DFT results

| Formula | Space group | Method | Result |
|---|---|---|---|
| MgHgPtO$_{4}$ | Imma, orthorhombic | r2SCAN | volume of the conventional unit cell (28 atoms) 349.7 Å³ |
| TiPtSi | F-43m, cubic | LDA | cell volume (Z = 4) 195.3 Å³ |
| SrBON | P21/c | r2SCAN | volume of the conventional unit cell (48 atoms) 613.0 Å³ |
| SbGaP$_{2}$ | P-4m2, tetragonal | PBE | unit-cell volume (Z = 1) 101.8 Å³ |
| Cl$_{2}$O$_{4}$ | P2$_{1}$2$_{1}$2$_{1}$, orthorhombic | r2SCAN+D4 | unit cell volume 416.4 Å³; number of atoms in the cell 24 |
| TiVCrMn | P4mm, tetragonal | PBEsol | unit cell volume 49.28 Å³; number of formula units Z 1 |
| zinc-blende BP | F-43m | SevenNet-l3i5 (machine-learned potential) | unit cell volume 93.90 Å³; number of formula units Z 4 |
| TaSe$_{2}$ | C2/m, monoclinic | rVV10 | unit-cell volume 275.8 Å³; number of atoms in the cell 12; volume per atom 22.98 Å³ |
| AuIrTeBr$_{2}$ | C2/m, monoclinic | r2SCAN+rVV10 | volume of the conventional unit cell 559.2 Å³; number of formula units Z 4 |
| CsRbAg$_{6}$S$_{4}$ | C2/m, monoclinic | HSE06 | cell volume V 784.2 Å³; number of formula units Z 2 |
| SrCuSF | P4/nmm, tetragonal | r2SCAN | unit cell volume (8 atoms) 134.2 Å³ |
| Pb$_{2}$SSe | R3m, rhombohedral | optPBE-vdW | cell volume V (hexagonal axes) 358.4 Å³; number of formula units Z 3 |
| AlW$_{2}$Mo$_{3}$ | Pm, monoclinic | EAM (force field) | volume of the conventional unit cell (6 atoms) 97.29 Å³ |
| V2PdAuNi8 | P-4m2 | r2SCAN | volume of the unit cell (12 atoms) 141.2 Å³ |
| AgScZr$_{2}$ | P4mm, tetragonal | MS0 | unit cell volume (4 atoms) 86.93 Å³ |
| rock-salt SrS | Fm-3m, cubic | r2SCAN+rVV10 | unit cell volume 217.8 Å³; number of atoms in the cell 8 |